DFT results

DFT-PBEsol gives Ca2CdSeO6 (space group Fm-3m) (remark: without LO-TO splitting) a top optical phonon of 782 cm-1.

DFT-r2SCAN predicts that AuSb (space group P6_3/mmc) has an interband ε2 (3 eV) of 12 and an interband ε2 (5 eV) of 4.9.

HSE06 with spin–orbit coupling gives the interface of InxGa1−xAs (x = 0.9375) with In0.3125Al0.1875Ga0.5Sb (substrate: In0.875Al0.125As(001)) an electron barrier from the first layer into the second of 1.06 eV, a hole barrier from the first layer into the second of -0.671 eV, a calculated first layer's gap of 0.322 eV and a calculated second layer's gap of 0.708 eV.

r2SCAN+rVV10 gives Rb3PaGe2Se6 (space group C2/m) a mean Bader charge (Rb) of 0.78 e, a mean Bader charge (Pa) of 2.15 e, a mean Bader charge (Ge) of 0.79 e and a mean Bader charge (Se) of -1.01 e.

DFT-r2SCAN predicts that GaMo4Te4Se4 (space group F-43m) has an energy above hull of 0.0 meV/atom, a cohesive energy of 3.97 eV/atom, a density of 6.86 g/cm³ and a formation energy with spin-orbit coupling of -0.539 eV/atom.

HSE06 with spin–orbit coupling predicts that mobile electrons in PbLa3VO8 (space group Cmcm) has a highest power factor over relaxation time (300 K) of 18 ×10¹⁰ W/(m K² s), a highest power factor over relaxation time (600 K) of 23 ×10¹⁰ W/(m K² s) and a highest power factor over relaxation time (900 K) of 22 ×10¹⁰ W/(m K² s).

DFT-r2SCAN predicts that a neutral Rh-on-Nb antisite (site 5 of 5) in TaNb14Rh (space group P4/mmm) (32-atom cell) has a mean outward shift of the defect site's first shell of neighbours of -0.018 Å and a largest shift of a host atom of 0.049 Å.

DFT-r2SCAN predicts that BaCuCrS3 (space group P2_1/m) has an electron mass (along b) of 0.83 m_e, an electron mass (at 19° from the normal to the bc plane) of 2.9 m_e and an electron mass (at 19° from c) of 3.8 m_e.

DFT-r2SCAN gives SrMgHgF6 (space group P-31c) a calculated least direct gap of 3.77 eV and a calculated band gap with spin-orbit coupling of 3.61 eV.

DFT-r2SCAN predicts that Hf2Mo2C3 (space group C2/m) has a nearest neighbours (Mo–C) of 2.10 Å and a nearest neighbours (Hf–C) of 2.23 Å.

r2SCAN+rVV10 gives Rb5PdAuO2 (space group P4/mmm) a mean Bader basin volume (Rb) of 30.2 Å³, a mean Bader basin volume (Pd) of 37.5 Å³, a mean Bader basin volume (Au) of 54.7 Å³ and a mean Bader basin volume (O) of 16.8 Å³.

DFT-PBEsol predicts that ZrIr5P (space group P4/mmm) has an energy of formation of -0.60 eV/atom.

DFT-PBEsol predicts that W2Ta3Ni (space group Cm) has an energy of formation of 0.18 eV/atom.

DFT-r2SCAN predicts that Ce3Rh4Si4 (space group Immm) has a mean Bader basin volume (Ce) of 19.6 Å³, a mean Bader basin volume (Rh) of 20.7 Å³ and a mean Bader basin volume (Si) of 16.1 Å³.

DFT-r2SCAN gives SrCa2Zn2 (space group Cmmm) (remark: without LO-TO splitting) a top optical phonon of 173 cm-1.

DFT-r2SCAN gives KOsTeO6 (space group P312) a mean electron mass of 1.80 m_e.